{"compound": "rhombohedral PdEuF₆", "space_group": "R3̄", "method": "r²SCAN", "unit cell volume (hexagonal axes) [Å³]": 375.1, "number of atoms in the cell": 24, "volume per atom [Å³]": 15.63}
{"compound": "orthorhombic VMnO₄", "space_group": "Pnc2", "method": "r²SCAN", "cell volume [Å³]": 114.7, "number of formula units Z": 2, "volume per atom [Å³]": 9.560}
{"compound": "MgZnS2", "space_group": "P-4m2", "method": "TPSS", "unit cell volume (4 atoms) [Å³]": 85.31}
{"compound": "orthorhombic MoNbTi₂Si₄", "space_group": "Pmmm", "method": "r²SCAN", "unit cell volume [Å³]": 118.0, "number of atoms in the cell": 8}